{"formula": "LaIr₄Se₈ (lanthanum iridium selenide)", "sg": "R-3m, rhombohedral", "xc": "r²SCAN", "states at Fermi level with spin-orbit coupling [per eV per atom]": 0.56}
{"formula": "Pd2Au", "sg": "C2/c", "xc": "r²SCAN", "states at Fermi level with spin-orbit coupling [per eV per atom]": 1.39}
{"formula": "Ni₃IrGe₂ (nickel iridium germanide)", "sg": "Pmc2₁, orthorhombic", "xc": "r²SCAN", "states at Fermi level with spin-orbit coupling [per eV per atom]": 0.29}
{"formula": "CoIr₂Ge₄ (cobalt iridium germanide)", "sg": "C2/m, monoclinic", "xc": "r²SCAN", "states at Fermi level with spin-orbit coupling [per eV per atom]": 0.46}
{"formula": "BiNi9TeS8", "sg": "P4/mmm", "xc": "r²SCAN", "states at Fermi level with spin-orbit coupling [per eV per atom]": 0.49}
{"formula": "Ca3Mg7Au4", "sg": "C2/m", "xc": "r²SCAN", "states at Fermi level with spin-orbit coupling [per eV per atom]": 0.46}
{"formula": "Pu3Pd4", "sg": "R-3", "xc": "r²SCAN", "states at Fermi level with spin-orbit coupling [per eV per atom]": 0.96}
{"formula": "Ni2Pt8Cu", "sg": "C2/m", "xc": "r²SCAN", "states at Fermi level with spin-orbit coupling [per eV per atom]": 0.92, "cohesive energy with spin-orbit coupling [eV/atom]": 5.01}